Simulation summary

## non-crystalline O0.4545Hf0.1818Si0.1818N0.1818, C interstitial defect (C_i), avg. over sites
HSE06 hybrid DFT results
remark: this method failed its lab check in oxides; a learned potential made the glass
E(0/−1) - E_VBM: 2.79 eV
E_CBM - E(0/−1): 1.59 eV
E(−1/−2) - E_VBM: 2.61 eV
E_CBM - E(−1/−2): 1.78 eV
E(+2/0) - E_VBM: 2.27 eV
E_CBM - E(+2/0): 2.11 eV

## KBi4F13 (I-4), interstitial H
r2SCAN with HSE06 band edges results
E(+1/−1) - E_VBM: 4.62 eV
E_CBM - E(+1/−1): 1.99 eV

## calcium ferrite-type strontium scandate, H interstitial defect (H_i)
DD-RSH-CAM results
E(+1/−1) - E_VBM: 5.05 eV
E_CBM - E(+1/−1): 1.48 eV

## sarabauite CaSb10O10S6, Sn substitutional on Sb (SnSb), Wyckoff position 8f (0.23, 0.41, 0.13)
r2SCAN with HSE06 band edges results
remark: further charges may be stable; The perfect crystal gains by a distortion that a defect or a carrier set off in another calculation, so it is probably unstable at 0 K, and these numbers are for the undistorted form
E(+1/−1) - E_VBM: 0.84 eV
E_CBM - E(+1/−1): 1.67 eV

## Sr3Al3Ge2SbO14 (P321), Si substitutional on Sb (SiSb)
r2SCAN with HSE06 band edges results
remark: further charges may be stable
E(0/−1) - E_VBM: 2.26 eV
E_CBM - E(0/−1): 3.20 eV

## strontium hexagallate (P63/mmc), O vacancy (VO), Wyckoff site 6h, x = 0.82, y = 0.64, z = 0.25
r2SCAN with HSE06 band edges results
remark: further charges may be stable; By its imaginary polar vibration the perfect crystal would distort at 0 K, and these numbers are for the undistorted form
E(+2/+1) - E_VBM: 2.37 eV
E_CBM - E(+2/+1): 1.61 eV
E(+1/0) - E_VBM: 2.95 eV
E_CBM - E(+1/0): 1.03 eV

## antiferrodistortive strontium titanate, Al substitutional on Ti complexed with a Sr vacancy (AlTi–VSr)
r2SCAN meta-GGA results
remark: sensitive to the host's soft mode; the perfect host can distort, which the reference lacks; the host may rearrange around Al_Ti–v_Sr(0)
E(0/−3) - E_VBM: -0.02 eV

## strontium zinc silicate (P-421m), H interstitial defect (H_i)
r2SCAN with HSE06 band edges results
E(+1/−1) - E_VBM: 3.80 eV
E_CBM - E(+1/−1): 2.02 eV

## α-quartz SiO2 (P3221), Ga on Si's site next to Ga on Si's site
HSE06 hybrid DFT results
remark: the host may rearrange around Ga_Si–Ga_Si(+1)
E(+1/0) - E_VBM: 0.28 eV
E_CBM - E(+1/0): 7.51 eV

## BaZn2(AsO4)2 (P21/c), Zn-on-Ba antisite defect (ZnBa)
r2SCAN with HSE06 band edges results
E(+1/0) - E_VBM: 1.29 eV
E_CBM - E(+1/0): 3.90 eV
E(0/−1) - E_VBM: 4.74 eV

## zeta-niobium pentoxide, F substitutional on O (FO), Wyckoff position 8f (0.11, 0.45, 0.97)
r2SCAN with HSE06 band edges results
remark: further charges may be stable
E(+1/0) - E_VBM: 3.61 eV

## ordered In0.5Ga0.5N (I-42d), Si substitutional on Ga (SiGa)
HSE06 hybrid DFT results
E(+1/0) - E_VBM: 1.49 eV
E_CBM - E(+1/0): 0.01 eV